Computed values

When the (11-20) surface of BaGeF6 [R-3] (ending in F over F and F) is calculated with r²SCAN, the computed electronic band gap of the surface is 6.99 eV.